{"compound": "cubic InP(111)B/orthorhombic SrCaGe(001)", "method": "r2SCAN+rVV10", "interface separation energy [J m-2]": 1.53, "shortest interfacial contact distance [Å]": 2.54, "interfacial dipole [eV]": 1.31}
{"compound": "GdTa3O9", "space_group": "C2/m", "system": "T/K = 300", "method": "r²SCAN", "κph ∥ a [W/m·K]": 4.2, "lattice thermal conductivity along the b axis [W/m·K]": 5.2, "lattice thermal conductivity κl in the c direction [W/m·K]": 4.3}
{"compound": "Y3CuGe2", "space_group": "Pnma", "method": "r²SCAN", "main component Vzz of the EFG tensor at Cu [×10²¹ V/m²]": 3.24, "EFG asymmetry parameter η at the Cu site": 0.27, "Cu NQCC (absolute value) [MHz]": 17.3, "highest Cu NQR frequency [MHz]": 8.74}
{"compound": "Hf2Fe7", "space_group": "C2/m", "method": "GGA-PBEsol", "net magnetization [μB per atom]": 1.5}
{"compound": "(321) Ba2Pt3Ge5 surface", "space_group": "Ibam", "method": "r²SCAN", "WF [eV]": 3.6}
{"compound": "ordered Hf0.25Zr0.75O2", "space_group": "P1", "system": "Va_{O} center, site 1a: 0.34 0.36 0.4", "method": "DD-RSH-CAM", "remark": "further charges may be stable", "0–0 transition energy for hole capture starting from charge state +1 [eV]": 4.23, "reorganization energy for hole capture by the q = +1 defect [eV]": 1.05, "average phonon energy ⟨ħω⟩ for hole trapping at a defect of charge +1 [meV]": 54, "lower bound on the HR factor for hole capture at charge +1": 19.3, "classical energy barrier for hole capture by multiphonon emission at charge +1 [eV]": 2.40, "luminescence band maximum for radiative capture of a hole by the defect with charge +1 [eV]": 3.18}
{"compound": "amorphous SrTiO3", "system": "N_{O} center, averaged over sites, EF = E_VBM, relative to N2 and O2 molecules", "method": "r²SCAN", "remark": "the same calculation in HSE06 failed its lab check; a learned potential made the glass", "E_f (q = +1) [eV]": 3.60, "E_f (q = 0) [eV]": 5.27, "E_f (q = -1) [eV]": 6.62}
{"compound": "Cs3Tb2TmS6", "space_group": "C2/m", "method": "r2SCAN+rVV10", "electron density-of-states effective mass [m₀]": 1.2, "CB effective density of states at room temperature [per cm³]": 3.1e+19, "gap to the next-higher conduction band [eV]": 0.59, "hole eff. mass [m₀]": 0.97, "hole DOS effective mass [m₀]": 1.9, "NV (300 K) [per cm³]": 6.5e+19}
{"compound": "SrCeAs2", "space_group": "P63/mmc", "method": "r2SCAN+rVV10 shifted to the HSE06 gap", "long-wavelength refractive index": 3.54, "electronic dielectric constant": 12.6, "refractive index n (λ = 589 nm)": 4.03, "long-wavelength Δn": 0.157, "optical anisotropy Δn (589 nm)": 0.723, "direct-transition absorption onset at α = 1 × 10⁴ cm⁻¹ [eV]": 1.40}
{"compound": "LaPmO2Cl2", "space_group": "P4mm", "method": "r²SCAN", "valence-band separation Ev1 − Ev2 [eV]": 0.00}
{"compound": "Ba2AuAs", "space_group": "Fm-3m", "method": "PET-OMat-S (machine-learned potential)", "lowest q = 0 optical phonon frequency ν_opt (minus sign if imaginary) [cm-1]": 52.34}
{"compound": "(110) Y3RhPd2InSn2 surface", "space_group": "Amm2", "system": "3.6 Å slab", "method": "r2SCAN+SOC", "computed energy band gap [eV]": 0.0}
{"compound": "(110) TaOsSb surface", "space_group": "F-43m", "system": "13.1 Å slab", "method": "DFT-LDA", "WF [eV]": 4.6}
{"compound": "LuNi2Si2", "space_group": "I4/mmm", "system": "+2% uniaxial deformation along [100]", "method": "PET-OMat-S (machine-learned potential)", "E_strained − E_unstrained [meV atom⁻¹]": 3.329, "uniaxial tensile stress (negative in compression) [GPa]": 3.738}
{"compound": "Ba2AlH7", "space_group": "C2/c", "system": "T/K = 300", "method": "r²SCAN", "phonon frequency at which cumulative κ_lat reaches 50% of the total [cm-1]": 43, "phonon frequency at which cumulative κ_lat reaches 90% of the total [cm-1]": 81}
{"compound": "Sr2AlSbTe5", "space_group": "Cmc21", "method": "r2SCAN+rVV10", "Al 3p orbital occupancy per atom": 1.9, "Sb 5s orbital occupancy per atom": 1.9, "centre of gravity of the occupied Sb 5s states with respect to the top of the valence band [eV]": -8.56, "Sb 5p orbital occupancy per atom": 2.6, "Te 5s orbital occupancy per atom": 1.8, "centre of gravity of the occupied Te 5s states with respect to the top of the valence band [eV]": -10.77}
{"compound": "LaAgZnIn", "space_group": "F-43m", "method": "r²SCAN", "unscreened Drude plasma frequency ħω_p [eV]": 5.52, "lowest volume plasmon energy Ep [eV]": 12.15, "LSPR quality factor −ε′/ε″ (λ = 633 nm)": 0.69, "absorptance averaged over the solar spectrum in the opaque limit [%]": 38, "luminous transmittance T_lum for a 10 nm thin film [%]": 30, "mean imaginary dielectric constant ε₂ due to interband transitions at wavelengths of 800 to 2500 nm": 24}
{"compound": "CaPd2Al10", "space_group": "Cmcm", "method": "r²SCAN", "DOS at the Fermi level [per eV per atom]": 0.34}
{"compound": "K2BaPb3O8", "space_group": "R3m", "method": "r²SCAN", "valence-band separation Ev1 − Ev2 [eV]": 0.00}
{"compound": "NiPtZn", "space_group": "Amm2", "method": "r²SCAN", "average Bader charge of Ni [e]": 0.15, "average Bader charge of Pt [e]": -0.69, "average Bader charge of Zn [e]": 0.54}
{"compound": "YCu2ScTe4", "space_group": "P2/m", "method": "Boltzmann equation in r2SCAN+rVV10", "fractional contribution of intermode tunnelling to κph at room temperature from the phonon Boltzmann equation in r2SCAN [%]": 9.89, "anisotropy factor κ_lat(max)/κ_lat(min) at room temperature from the BTE with the r2SCAN meta-GGA": 1.82, "minimum over directions of the lattice thermal conductivity κl at room temperature from r2SCAN Boltzmann transport [W/m·K]": 1.33, "average relative linewidth ⟨Γ/ω⟩ at room temperature from the r2SCAN phonon Boltzmann equation [%]": 3.94, "lattice thermal conductivity (κxx + κyy + κzz)/3 at room temperature (r2SCAN, BTE) [W/m·K]": 1.81}
{"compound": "SrMg2Al2N4", "space_group": "Cm", "method": "r²SCAN", "remark": "signs depend on the cell's orientation", "piezoelectric matrix element d11 (strain-charge form) [pC/N]": -2.0, "piezoelectric matrix element d12 (strain-charge form) [pC/N]": -0.2, "piezoelectric matrix element d13 (strain-charge form) [pC/N]": 1.2, "piezoelectric matrix element d15 (strain-charge form) [pC/N]": -2.1, "piezoelectric matrix element d24 (strain-charge form) [pC/N]": 1.2, "piezoelectric matrix element d26 (strain-charge form) [pC/N]": -1.2}
{"compound": "SrLaIr4Ge4", "space_group": "P4/mmm", "method": "r²SCAN", "remark": "metallic, and in good metals electrons carry most of the heat", "ratio of bulk to shear moduli (K/G)": 1.54, "speed of longitudinal sound waves [km/s]": 4.49, "transverse elastic wave velocity vt [km/s]": 2.65, "average elastic wave velocity vm [km/s]": 2.94, "Debye characteristic temperature [K]": 329, "minimum lattice contribution to the thermal conductivity [W/m·K]": 0.77}
{"compound": "NaAs", "space_group": "P212121", "method": "r2SCAN shifted to the HSE06 gap", "long-wavelength refractive index": 2.93, "electronic dielectric constant": 8.60, "refractive index n (λ = 589 nm)": 3.56, "long-wavelength Δn": 0.370, "optical anisotropy Δn (589 nm)": 0.351, "direct-transition absorption onset at α = 1 × 10⁴ cm⁻¹ [eV]": 1.23}
{"compound": "La3YLu2Se3S3", "space_group": "Cm", "method": "HSE12s", "computed energy band gap [eV]": 0.0}
{"compound": "CoIn2Sn", "space_group": "Cmcm", "method": "r2SCAN + SOC", "magnetization due to electron spin [T]": 0.08}
{"compound": "Ca2AuZn", "space_group": "Amm2", "method": "r²SCAN", "stiffness matrix element C11 [GPa]": 71.0, "stiffness matrix element C12 [GPa]": 35.2, "stiffness matrix element C13 [GPa]": 35.4, "stiffness matrix element C22 [GPa]": 51.1, "stiffness matrix element C23 [GPa]": 32.5, "stiffness matrix element C33 [GPa]": 66.3}
{"compound": "MnGaRuO6", "space_group": "P42nm", "method": "r2SCAN+U", "V/N [Å³ per atom]": 10}
{"compound": "amorphous Zr–Al–Sc–O (19.5 at.% Zr, 8.3 at.% Al, 8.3 at.% Sc and 63.9 at.% O)", "method": "r2SCAN+rVV10", "remark": "a learned potential made the glass; this method failed its lab check; its conductivities tend to be low", "Allen–Feldman κ at 100 K [W/m·K]": 0.503, "Allen–Feldman κ at 150 K [W/m·K]": 0.742, "Allen–Feldman κ at 200 K [W/m·K]": 0.916, "Allen–Feldman κ at 250 K [W/m·K]": 1.04, "Allen–Feldman κ at 400 K [W/m·K]": 1.24, "Allen–Feldman κ at 500 K [W/m·K]": 1.30}
{"compound": "Fm-3m HfN(100) on P63/mmc Hf(10-10)", "method": "r2SCAN+rVV10", "interface separation energy [J m-2]": 3.60, "shortest interfacial contact distance [Å]": 2.25, "Φ(film) − Φ(substrate) [eV]": -1.70}
{"compound": "CuCr4TiSe8", "space_group": "F-43m", "method": "r²SCAN", "net magnetization [μB per atom]": 0.9}
{"compound": "HfRh4Zn2Ga", "space_group": "P4/mmm", "method": "r²SCAN", "average Bader volume of Hf [Å³]": 11.8, "average Bader volume of Rh [Å³]": 17.1, "average Bader volume of Zn [Å³]": 11.0, "average Bader volume of Ga [Å³]": 11.3}